RuAsSe (space group P21), S on Se's site, site 2a at 0.16 0.37 0.57, in the growth that favours it most; r2SCAN with HSE06 band edges; defect formation energy of the 0 charge state for E_F at the valence band edge: 0.02 eV
Y3ScO6 (space group R-3, no. 148), Sc(i), at the defect's most favorable μ limit; r2SCAN with HSE06 band edges; defect formation energy of the +3 charge state for E_F at the valence band edge: -10.36 eV; defect formation energy of the +2 charge state for E_F at the valence band edge: -6.57 eV; defect formation energy of the -1 charge state for E_F at the valence band edge: 9.86 eV
Mg3HgSe4 (space group Pmn2_1, no. 31), H(i), at the defect's most favorable μ limit; r2SCAN+rVV10 with HSE06 band edges (remark: further charges may be stable); defect formation energy of the +1 charge state for E_F at the valence band edge: 0.02 eV; defect formation energy of the -1 charge state for E_F at the valence band edge: 4.05 eV
GaAl2N3 (space group Cm, no. 8), Al(i), at the defect's most favorable μ limit; r2SCAN with HSE06 band edges (remark: further charges may be stable); defect formation energy of the +3 charge state for E_F at the valence band edge: -0.23 eV
Ag2Al2SeS3 (space group C2, no. 5), Si(Al), at the defect's most favorable μ limit; r2SCAN with HSE06 band edges; defect formation energy of the +1 charge state for E_F at the valence band edge: -0.88 eV; defect formation energy of the -1 charge state for E_F at the valence band edge: 4.35 eV
SrSc2S4 (space group Pnma), Sr vacancy, in the growth that favours it most; r2SCAN with HSE06 band edges; defect formation energy of the +2 charge state for E_F at the valence band edge: 1.38 eV; defect formation energy of the +1 charge state for E_F at the valence band edge: 2.26 eV; defect formation energy of the 0 charge state for E_F at the valence band edge: 1.75 eV; defect formation energy of the -2 charge state for E_F at the valence band edge: 2.78 eV
defect chalcopyrite ZnGa2Se4, Zn(Ga), 2b site (0, 0, 0.5), under growth conditions most favorable to the defect; r2SCAN with HSE06 band edges (remark: further charges may be stable); defect formation energy of the +1 charge state for E_F at the valence band edge: 1.50 eV; defect formation energy of the 0 charge state for E_F at the valence band edge: 0.95 eV; defect formation energy of the -1 charge state for E_F at the valence band edge: 1.44 eV
CuZn2AlSe4 (space group I-42m, no. 121), Zn(Al), at the defect's most favorable μ limit; r2SCAN with HSE06 band edges; defect formation energy of the 0 charge state for E_F at the valence band edge: 1.00 eV; defect formation energy of the -1 charge state for E_F at the valence band edge: 1.11 eV
monoclinic GaAlO3, V(O), most favourable growth environment for this defect, position 4i, (x, y, z) = (0.5, 0, 0.24); r2SCAN with HSE06 band edges (remark: further charges may be stable); defect formation energy of the +2 charge state for E_F at the valence band edge: -2.78 eV; defect formation energy of the +1 charge state for E_F at the valence band edge: -0.77 eV; defect formation energy of the 0 charge state for E_F at the valence band edge: 0.99 eV
AgBO2 (space group Cc, no. 9), O(i), reservoirs: phases into which the host would decompose; r2SCAN with HSE06 band edges (remark: further charges may be stable); defect formation energy of the -1 charge state for E_F at the valence band edge: 1.47 eV; defect formation energy of the -2 charge state for E_F at the valence band edge: 3.21 eV
Y3O4Br (space group Cmcm), N on O's site, site 8f at 0 0.27 0.09, in the growth that favours it most; r2SCAN with HSE06 band edges; defect formation energy of the +3 charge state for E_F at the valence band edge: -2.01 eV; defect formation energy of the 0 charge state for E_F at the valence band edge: 2.17 eV; defect formation energy of the -1 charge state for E_F at the valence band edge: 4.49 eV
1T-PtS2 (space group P-3m1, no. 164), H(i), at the defect's most favorable μ limit; r2SCAN+rVV10 with HSE06 band edges (remark: further charges may be stable); defect formation energy of the +1 charge state for E_F at the valence band edge: 0.84 eV; defect formation energy of the 0 charge state for E_F at the valence band edge: 1.75 eV; defect formation energy of the -1 charge state for E_F at the valence band edge: 2.53 eV
monoclinic HfO2, Li(i), at the defect's most favorable μ limit; r2SCAN with HSE06 band edges (remark: further charges may be stable); defect formation energy of the +1 charge state for E_F at the valence band edge: -3.25 eV
MgCd2Te3 (space group Cc), F on Te's site, site 4a at 0.38 0.42 0.13, in the growth that favours it most; r2SCAN+rVV10 with HSE06 band edges; defect formation energy of the +1 charge state for E_F at the valence band edge: 0.57 eV; defect formation energy of the -1 charge state for E_F at the valence band edge: 3.35 eV
zircon-type YPO4, Ca(Y), at the defect's most favorable μ limit; r2SCAN with HSE06 band edges (remark: further charges may be stable); defect formation energy of the 0 charge state for E_F at the valence band edge: 1.71 eV; defect formation energy of the -1 charge state for E_F at the valence band edge: 2.91 eV
MgCd4Se5 (space group I-4, no. 82), Mg(Cd), at the defect's most favorable μ limit; r2SCAN+rVV10 with HSE06 band edges; defect formation energy of the +2 charge state for E_F at the valence band edge: 0.83 eV; defect formation energy of the 0 charge state for E_F at the valence band edge: 0.02 eV
Mg2HgSe3 (space group Cc, no. 9), V(Mg), Wyckoff position 4a at (0.0, 0.25, 0.5), chemical potentials most favourable to the defect; r2SCAN+rVV10 with HSE06 band edges; defect formation energy of the -2 charge state for E_F at the valence band edge: 4.08 eV
kyanite (Al2SiO5), Ti(Al), most favourable growth environment for this defect, position 2i, (x, y, z) = (0.45, 0.7, 0.7); r2SCAN with HSE06 band edges; defect formation energy of the +1 charge state for E_F at the valence band edge: -3.19 eV; defect formation energy of the -1 charge state for E_F at the valence band edge: 6.88 eV; defect formation energy of the -2 charge state for E_F at the valence band edge: 14.93 eV; defect formation energy of the -3 charge state for E_F at the valence band edge: 22.48 eV
HP2-SiS2, V(S), lattice site 4e (0.41, 0.14, 0.58), growth environment where the defect forms most readily; r2SCAN with HSE06 band edges; defect formation energy of the +2 charge state for E_F at the valence band edge: -0.31 eV; defect formation energy of the +1 charge state for E_F at the valence band edge: 1.38 eV; defect formation energy of the 0 charge state for E_F at the valence band edge: 1.42 eV; defect formation energy of the -1 charge state for E_F at the valence band edge: 4.83 eV; defect formation energy of the -2 charge state for E_F at the valence band edge: 8.67 eV
Cu6SnWSe8 (space group F-43m, no. 216), N(Se), lattice site 16e (0.88, 0.88, 0.88), growth environment where the defect forms most readily; r2SCAN with HSE06 band edges; defect formation energy of the 0 charge state for E_F at the valence band edge: 2.41 eV; defect formation energy of the -1 charge state for E_F at the valence band edge: 2.55 eV
SrYAuSe3 (space group Pnma), Se vacancy, site 4c at 0.24 0.25 0.34, in the growth that favours it most; r2SCAN+rVV10 with HSE06 band edges (remark: further charges may be stable); defect formation energy of the +2 charge state for E_F at the valence band edge: 1.75 eV; defect formation energy of the 0 charge state for E_F at the valence band edge: 1.32 eV; defect formation energy of the -1 charge state for E_F at the valence band edge: 3.05 eV; defect formation energy of the -2 charge state for E_F at the valence band edge: 4.67 eV
δ-BiB3O6, C(O), Wyckoff position 4a at (0.21, 0.31, 0.54), chemical potentials most favourable to the defect; r2SCAN with HSE06 band edges; defect formation energy of the +4 charge state for E_F at the valence band edge: -4.90 eV; defect formation energy of the +3 charge state for E_F at the valence band edge: -2.31 eV; defect formation energy of the +1 charge state for E_F at the valence band edge: 1.99 eV; defect formation energy of the 0 charge state for E_F at the valence band edge: 4.55 eV; defect formation energy of the -1 charge state for E_F at the valence band edge: 7.81 eV; defect formation energy of the -2 charge state for E_F at the valence band edge: 10.86 eV
Li2Ti6O13 (space group C2/m, no. 12), Li(Ti), most favourable growth environment for this defect, position 4i, (x, y, z) = (0.23, 0, 0.77); r2SCAN with HSE06 band edges; defect formation energy of the +2 charge state for E_F at the valence band edge: 1.69 eV; defect formation energy of the 0 charge state for E_F at the valence band edge: 3.64 eV; defect formation energy of the -2 charge state for E_F at the valence band edge: 7.50 eV; defect formation energy of the -3 charge state for E_F at the valence band edge: 9.03 eV
4H-SiC (space group P6_3mc, no. 186), Hf(Si), Wyckoff position 2a at (0, 0, 0), chemical potentials most favourable to the defect; r2SCAN with HSE06 band edges; defect formation energy of the 0 charge state for E_F at the valence band edge: 3.04 eV; defect formation energy of the -1 charge state for E_F at the valence band edge: 6.62 eV